Computed values

r²SCAN+U run on Cs₃Sr₂NpO₆ in C2/m finished: E_above_hull = 0.0 meV atom⁻¹, ρ_calc = 6.23 g/cm^3
r²SCAN+rVV10 run on Ba3GaSb3 in Pnma finished: E_above_hull = 0.0 meV atom⁻¹, cohesive energy per atom = 3.71 eV atom⁻¹, ρ_calc = 5.25 g/cm^3, ΔE_f with SOC = -1.125 eV atom⁻¹; vs experimental value: density 5.28 g/cm³ (orthorhombic, calculated from X-ray cell)